First-principles data

- LaRhAsN (space group P4/nmm): DFT-r2SCAN partial DOS of La 5d states at EF per eV and La atom 0.37, partial DOS of La 4f states at EF per eV and La atom 0.076, partial DOS of Rh 4d states at EF per eV and Rh atom 0.72, partial DOS of As 4s states at EF per eV and As atom 0.019, partial DOS of As 4p states at EF per eV and As atom 0.19, partial DOS of N 2p states at EF per eV and N atom 0.061
- La2PtCu3Al4 intermetallic (space group P-4m2): DFT-r2SCAN partial DOS of La 5d states at EF per eV and La atom 1.27, partial DOS of La 4f states at EF per eV and La atom 0.081, partial DOS of Pt 5d states at EF per eV and Pt atom 0.34, partial DOS of Cu 3d states at EF per eV and Cu atom 0.14, partial DOS of Al 3p states at EF per eV and Al atom 0.61
- ScZr3C2S2 (space group P3m1): DFT-r2SCAN partial DOS of Sc 3d states at EF per eV and Sc atom 0.59, partial DOS of Zr 4d states at EF per eV and Zr atom 0.68, partial DOS of C 2p states at EF per eV and C atom 0.075, partial DOS of S 3p states at EF per eV and S atom 0.052
- FeRu2Ir intermetallic (space group Pnma): DFT-r2SCAN partial DOS of Fe 3d states at EF per eV and Fe atom 0.66, partial DOS of Ru 4d states at EF per eV and Ru atom 0.91, partial DOS of Ir 5d states at EF per eV and Ir atom 0.76
- Co2RuIr (space group I-4m2): DFT-r2SCAN partial DOS of Co 3d states at EF per eV and Co atom 1.13, partial DOS of Ru 4d states at EF per eV and Ru atom 1.21, partial DOS of Ir 5d states at EF per eV and Ir atom 0.85
- lanthanum silver oxide La6Ag2O (space group P21/c): DFT-r2SCAN partial DOS of La 5d states at EF per eV and La atom 0.97, partial DOS of La 4f states at EF per eV and La atom 0.097, partial DOS of Ag 4d states at EF per eV and Ag atom 0.055, partial DOS of O 2p states at EF per eV and O atom 0.046
- Y5RhAg4 intermetallic (space group P4/mmm): DFT-r2SCAN partial DOS of Y 4d states at EF per eV and Y atom 0.77, partial DOS of Rh 4d states at EF per eV and Rh atom 0.44, partial DOS of Ag 4d states at EF per eV and Ag atom 0.061
- Sc2SnC MAX phase: DFT-r2SCAN partial DOS of Sc 3d states at EF per eV and Sc atom 0.62, partial DOS of Sn 5s states at EF per eV and Sn atom 0.028, partial DOS of Sn 5p states at EF per eV and Sn atom 0.29, partial DOS of C 2p states at EF per eV and C atom 0.015
- MgHfNiPt intermetallic (space group F-43m): DFT-r2SCAN partial DOS of Hf 5d states at EF per eV and Hf atom 0.63, partial DOS of Ni 3d states at EF per eV and Ni atom 0.47, partial DOS of Pt 5d states at EF per eV and Pt atom 0.23
- zirconium nickel arsenide Zr2NiAs (space group Amm2): DFT-r2SCAN partial DOS of Zr 4d states at EF per eV and Zr atom 0.96, partial DOS of Ni 3d states at EF per eV and Ni atom 0.65, partial DOS of As 4s states at EF per eV and As atom 0.010, partial DOS of As 4p states at EF per eV and As atom 0.045
- YCu5Zn7 intermetallic (space group Imm2): DFT-r2SCAN partial DOS of Y 4d states at EF per eV and Y atom 1.53, partial DOS of Cu 3d states at EF per eV and Cu atom 0.13, partial DOS of Zn 3d states at EF per eV and Zn atom 0.010
- CaSc3Fe (space group Pm-3m): DFT-r2SCAN partial DOS of Ca 3d states at EF per eV and Ca atom 0.59, partial DOS of Sc 3d states at EF per eV and Sc atom 0.75, partial DOS of Fe 3d states at EF per eV and Fe atom 0.22